Simulation summary

Ti3TaFe2 [P4/mmm] was studied in r²SCAN, where its E above hull equals 40 meV per atom, its E_coh equals 5.34 eV per atom, its DOS at the Fermi level equals 0.67 per eV per atom, its unenhanced Sommerfeld coefficient γ equals 9.48 mJ/(mol K²), its mass per unit volume equals 8.31 g/cm^3 and its formation energy with SOC equals -0.118 eV per atom. Pt7TaSr2P3 [I-4m2, tetragonal] was studied in r²SCAN, where its E above hull equals 31 meV per atom, its E_coh equals 5.66 eV per atom, its DOS at the Fermi level equals 0.47 per eV per atom, its unenhanced Sommerfeld coefficient γ equals 14.3 mJ/(mol K²), its mass per unit volume equals 13.06 g/cm^3 and its formation energy with SOC equals -0.910 eV per atom.